Compound & Space group & Functional & Result \\
\hline
KFeF3 & Cmmm & r2SCAN+U & avg. Bader vol. (K) 18.3 Å3; avg. Bader vol. (Fe) 9.2 Å3; avg. Bader vol. (F) 14.1 Å3 \\
Dy2O2Te & I4/mmm & DFT (r2SCAN) & avg. Bader vol. (Dy) 14.9 Å3; avg. Bader vol. (O) 12.6 Å3; avg. Bader vol. (Te) 40.0 Å3 \\
rhombohedral La$_{3}$Pt$_{2}$ & R$\bar{3}$ & DFT (r2SCAN) & avg. Bader vol. (La) 25.4 Å3; avg. Bader vol. (Pt) 31.7 Å3 \\
cubic VFe$_{2}$Zn & Fm$\bar{3}$m & DFT (r2SCAN) & avg. Bader vol. (V) 10.9 Å3; avg. Bader vol. (Fe) 13.4 Å3; avg. Bader vol. (Zn) 12.9 Å3 \\
cubic NiPdAuIn & F$\bar{4}$3m & DFT (r2SCAN) & avg. Bader vol. (Ni) 12.5 Å3; avg. Bader vol. (Pd) 16.1 Å3; avg. Bader vol. (Au) 18.7 Å3; avg. Bader vol. (In) 15.2 Å3 \\
KLu5S8 & C2/m & r2SCAN+rVV10 & avg. Bader vol. (K) 25.1 Å3; avg. Bader vol. (Lu) 13.7 Å3; avg. Bader vol. (S) 31.4 Å3 \\
monoclinic CoRuP$_{4}$ & P2/m & DFT (r2SCAN) & avg. Bader vol. (Co) 9.9 Å3; avg. Bader vol. (Ru) 13.9 Å3; avg. Bader vol. (P) 14.7 Å3 \\
tetragonal Ni$_{15}$GaGe$_{4}$ & P4/mmm & DFT (r2SCAN) & avg. Bader vol. (Ni) 10.7 Å3; avg. Bader vol. (Ga) 10.9 Å3; avg. Bader vol. (Ge) 12.3 Å3 \\
monoclinic EuHfGe$_{2}$O$_{7}$ & C2 & DFT (r2SCAN) & avg. Bader vol. (Eu) 18.3 Å3; avg. Bader vol. (Hf) 10.3 Å3; avg. Bader vol. (Ge) 7.9 Å3; avg. Bader vol. (O) 15.3 Å3 \\
orthorhombic Ba$_{2}$Pt$_{8}$As & Amm2 & DFT (r2SCAN) & avg. Bader vol. (Ba) 22.2 Å3; avg. Bader vol. (Pt) 19.8 Å3; avg. Bader vol. (As) 15.5 Å3 \\
tetragonal TaRu$_{4}$Ga$_{3}$ & I4/mmm & DFT (r2SCAN) & avg. Bader vol. (Ta) 12.2 Å3; avg. Bader vol. (Ru) 16.5 Å3; avg. Bader vol. (Ga) 11.2 Å3 \\
orthorhombic CaMgPb & Pnma & DFT (r2SCAN) & avg. Bader vol. (Ca) 16.3 Å3; avg. Bader vol. (Mg) 9.2 Å3; avg. Bader vol. (Pb) 57.8 Å3 \\
triclinic C$_{28}$H$_{22}$N$_{8}$O$_{6}$ & P$\bar{1}$ & r2SCAN+rVV10 & avg. Bader vol. (C) 9.0 Å3; avg. Bader vol. (H) 5.6 Å3; avg. Bader vol. (O) 15.7 Å3; avg. Bader vol. (N) 15.3 Å3 \\
hexagonal LaRu$_{2}$Ga$_{3}$ & P6/mmm & DFT (r2SCAN) & avg. Bader vol. (La) 22.2 Å3; avg. Bader vol. (Ru) 19.1 Å3; avg. Bader vol. (Ga) 15.6 Å3 \\
tetragonal CaNiSb & I4$_{1}$md & DFT (r2SCAN) & avg. Bader vol. (Ca) 14.4 Å3; avg. Bader vol. (Ni) 20.6 Å3; avg. Bader vol. (Sb) 32.9 Å3 \\
orthorhombic AgGaP$_{2}$Se$_{6}$ & Pbca & r2SCAN+rVV10 & avg. Bader vol. (Ag) 21.2 Å3; avg. Bader vol. (Ga) 14.2 Å3; avg. Bader vol. (P) 15.0 Å3; avg. Bader vol. (Se) 31.9 Å3 \\
orthorhombic Zr$_{2}$PdPt & Pmn2$_{1}$ & DFT (r2SCAN) & avg. Bader vol. (Zr) 14.1 Å3; avg. Bader vol. (Pd) 22.2 Å3; avg. Bader vol. (Pt) 25.8 Å3 \\
monoclinic Mn$_{3}$Te$_{4}$ & C2/m & DFT (r2SCAN) & avg. Bader vol. (Mn) 13.4 Å3; avg. Bader vol. (Te) 35.9 Å3 \\
monoclinic SrPtCl$_{6}$ & C2/c & r2SCAN+rVV10 & avg. Bader vol. (Sr) 18.5 Å3; avg. Bader vol. (Pt) 14.2 Å3; avg. Bader vol. (Cl) 27.7 Å3 \\
Y4Mg3Pt & P4/mmm & DFT (r2SCAN) & avg. Bader vol. (Y) 21.1 Å3; avg. Bader vol. (Mg) 28.7 Å3; avg. Bader vol. (Pt) 35.2 Å3 \\
TlCdCl2F & P21/m & r2SCAN+rVV10 & avg. Bader vol. (Tl) 31.3 Å3; avg. Bader vol. (Cd) 15.5 Å3; avg. Bader vol. (Cl) 29.1 Å3; avg. Bader vol. (F) 14.4 Å3 \\
trigonal La$_{2}$Ni$_{6}$Al & P$\bar{3}$m1 & DFT (r2SCAN) & avg. Bader vol. (La) 19.7 Å3; avg. Bader vol. (Ni) 15.4 Å3; avg. Bader vol. (Al) 9.0 Å3 \\
hexagonal Zr$_{3}$Ir$_{2}$Zn$_{3}$ & P$\bar{6}$2m & DFT (r2SCAN) & avg. Bader vol. (Zr) 14.1 Å3; avg. Bader vol. (Ir) 23.7 Å3; avg. Bader vol. (Zn) 18.6 Å3 \\
monoclinic YCuZn & C2/m & DFT (r2SCAN) & avg. Bader vol. (Y) 16.2 Å3; avg. Bader vol. (Cu) 19.7 Å3; avg. Bader vol. (Zn) 19.7 Å3 \\